DFT results

In2Si2Ti5 in Cmce, orthorhombic by r²SCAN -> electronic DOS at the Fermi energy 0.75 per eV per atom
NiP2Ta in Pnma, orthorhombic by r²SCAN -> electronic DOS at the Fermi energy 0.26 per eV per atom